| formula | space group | case | functional | remark | γ_surf [J/m²] |
|---|---|---|---|---|---|
| ordered Sr0.5Ca0.5NdCo2 | No. 156 | (0001) face | r²SCAN | - | 0.34 |
| RuPtNi2 | P4/mmm | (110) surface, 9.3 Å film | DFT-LDA | doubtful: it includes the strain energy of another functional's geometry | 2.84 |
| PtBaO3 | No. 186 | (21-30) face, top layer O, then O, Ba and O | r²SCAN | - | 0.72 |
| In4CdAg3 | No. 38 | (100) face | r²SCAN+rVV10 | - | 0.50 |
| Ag2CdSiSeS3 | Cm | (010) surface | r²SCAN | - | 0.46 |
| Pt5Fe | No. 65 | (010) face, top layer 2 Pt, then FePt | r²SCAN | - | 1.87 |
| SnAg6Mg | No. 123 | (101) face | r²SCAN | - | 0.86 |
| MgCd | Pmma | (001) surface, ending in Mg over Cd | r²SCAN | - | 0.63 |
| ordered InGe1.5Si0.5S | No. 156 | (01-12) face | r²SCAN+rVV10 | may be polar | 0.96 |
| Mg3Se2S | P63/mmc | (20-21) surface | r²SCAN | - | 0.69 |
| ordered AgIn0.0625Ga0.9375Se1.5S0.5 | No. 1 | (1-10) face | r²SCAN | - | 0.42 |
| ordered In0.5Ga0.5Bi | No. 115 | (112) face | GGA-PBEsol | - | 0.40 |
| Ti5NaO4 | No. 194 | (0001) face | r²SCAN+rVV10 | - | 1.24 |
| Ca5Sb2As2 | No. 64 | (100) face, top layer As, then 2 Ca | r²SCAN+rVV10 | - | 0.86 |
| SnTi2O6 | No. 162 | (10-12) face | r²SCAN | - | 1.02 |
| AlGa2N2P | No. 44 | (100) face, t_film = 8.5 Å | r²SCAN+SOC | doubtful: it includes the strain energy of another functional's geometry | 1.06 |
| BeZn3Te4 | No. 186 | (11-20) face | r²SCAN+rVV10 | - | 0.42 |
| ordered K0.5Na0.5TcO3 | No. 123 | (102) face | r²SCAN | - | 1.06 |
| Na5AsS4Br2 | No. 38 | (031) face | r²SCAN+rVV10 | perhaps lowered by a distortion | 0.36 |
| VTiLa2O6 | No. 14 | (110) face | r²SCAN | - | 1.54 |
| K2SrCuN6O12 | No. 69 | (100) face, top layer a half layer of K2O4, then N | r²SCAN | - | 0.35 |
| Rb2TeS2 | Cmc21 | (011) surface | r²SCAN+rVV10 | - | 0.34 |
| Nb2Ta13 | No. 136 | (221) face | GGA-PBEsol | - | 2.85 |
| Ir2Si | No. 62 | (100) face, t_film = 13.1 Å | DFT-LDA | doubtful: it includes the strain energy of another functional's geometry | 2.82 |